Calculated properties

We ran r2SCAN on Nb5B6 [Cmmm] (uniaxial [010] strain of +0.5%) and found that its longest distance from B to its first shell of neighbours is 1.882 Å and its mean transverse strain is -0.104 %.